DFT results

Ti₂ZrMoSe₆S₂ (space group C2) by rVV10 → volume of the conventional unit cell 538.9 Å³, number of formula units Z 2
Ag-Ga-Al compound Ag₄GaAl₂ (space group P3m1) by r²SCAN → volume of the conventional unit cell 116.7 Å³, number of atoms in the cell 7
Ti2PtNiGe2 (space group P-4m2) by GGA-PBEsol → volume of the conventional unit cell (Z = 1) 96.06 Å³
PtGe₅As₂ (space group P1̄) by r2SCAN+rVV10 → volume of the conventional unit cell (16 atoms) 322.4 Å³